Calculated properties

At the PBEsol+DMFT level, tetragonal CrCo2Ge (chromium cobalt germanide) [P4/mmm, #123] (+0.8% biaxial strain in the (110) plane) shows a largest persistent d-electron local moment in the paramagnet of 2.952 μ_B and an instantaneous d-shell moment (maximum over sites) of 3.324 μ_B.
At the PBEsol+DMFT level, rhombohedral intermetallic Fe2Ir2Pd3 [R3m, #160] shows a largest persistent d-electron local moment in the paramagnet of 2.402 μ_B and an instantaneous d-shell moment (maximum over sites) of 2.720 μ_B.
At the PBEsol+DMFT level, trigonal intermetallic HfTaNb [P3m1, #156] shows a largest persistent d-electron local moment in the paramagnet of 0.145 μ_B, an instantaneous d-shell moment (maximum over sites) of 1.744 μ_B and a mass enhancement m*/m of 1.051.
At the PBEsol+DMFT level, Zn substituting for Ga in LaCo4Ga [P-6m2] (1 in 6) shows a largest persistent d-electron local moment in the paramagnet of 0.725 μ_B and an instantaneous d-shell moment (maximum over sites) of 1.594 μ_B.
At the PBEsol+DMFT level, tetragonal C4CoHgN4Se4 [I-4, #82] shows a largest persistent d-electron local moment in the paramagnet of 2.691 μ_B and an instantaneous d-shell moment (maximum over sites) of 2.767 μ_B.
According to PBEsol+DMFT, tetragonal CCr2La2Si2 [I4/mmm, #139] has a largest persistent d-electron local moment in the paramagnet of 0.528 μ_B, an instantaneous d-shell moment (maximum over sites) of 1.968 μ_B and a mass enhancement m*/m of 1.335.
At the PBEsol+DMFT level, monoclinic TcPdO4 (technetium palladium oxide) [P21/c, #14] (-1.5% biaxial strain in the (001) plane) shows a largest persistent d-electron local moment in the paramagnet of 0.588 μ_B, an instantaneous d-shell moment (maximum over sites) of 1.801 μ_B and a mass enhancement m*/m of 1.538.
According to PBEsol+DMFT, cubic Ba2ZrRuO6 (barium zirconium ruthenium oxide) [Fm-3m, #225] has a largest persistent d-electron local moment in the paramagnet of 1.687 μ_B and an instantaneous d-shell moment (maximum over sites) of 2.050 μ_B.
According to PBEsol+DMFT, monoclinic Na2MnTiS4 (sodium manganese titanium sulfide) [P2/m, #10] has a largest persistent d-electron local moment in the paramagnet of 4.380 μ_B and an instantaneous d-shell moment (maximum over sites) of 4.436 μ_B.
According to PBEsol+DMFT, rhombohedral CoCr2TiSe6 (cobalt chromium titanium selenide) [R3, #146] has a largest persistent d-electron local moment in the paramagnet of 3.178 μ_B and an instantaneous d-shell moment (maximum over sites) of 3.410 μ_B.
According to PBEsol+DMFT, cubic intermetallic MgNiPtZn [F-43m, #216] has a largest persistent d-electron local moment in the paramagnet of 0.100 μ_B, an instantaneous d-shell moment (maximum over sites) of 0.887 μ_B and a mass enhancement m*/m of 1.257.
According to PBEsol+DMFT, tetragonal intermetallic NbRh2Cu [P4/mmm, #123] has a largest persistent d-electron local moment in the paramagnet of 0.064 μ_B, an instantaneous d-shell moment (maximum over sites) of 1.703 μ_B and a mass enhancement m*/m of 1.105.
According to PBEsol+DMFT, tetragonal MnO6SeSr2 [I4/m, #87] (remark: not the ground state) has a largest persistent d-electron local moment in the paramagnet of 3.172 μ_B and an instantaneous d-shell moment (maximum over sites) of 3.371 μ_B.
At the PBEsol+DMFT level, V5Se4 [I4/m] shows a largest persistent d-electron local moment in the paramagnet of 0.304 μ_B and an instantaneous d-shell moment (maximum over sites) of 1.901 μ_B.
According to PBEsol+DMFT, rhombohedral intermetallic Cu3Ni2AgIn2 [R3m, #160] has a largest persistent d-electron local moment in the paramagnet of 0.139 μ_B, an instantaneous d-shell moment (maximum over sites) of 0.976 μ_B and a mass enhancement m*/m of 1.439.
According to PBEsol+DMFT, a S atom occupying a N lattice site (S_N) (site 4 of 4) in hexagonal Ta2Nb4VN7 (tantalum niobium vanadium nitride) [P-6m2, #187] (14.3% S) has a largest persistent d-electron local moment in the paramagnet of 0.317 μ_B and an instantaneous d-shell moment (maximum over sites) of 1.833 μ_B.